First-principles data

PET-OMat, by classical dynamics at 300 K run on Nd3AsSe2 (space group Immm, orthorhombic), temperature: 1200 finished: linear expansion coefficient α at room temperature from uMLIP molecular dynamics = 13.1 ppm/K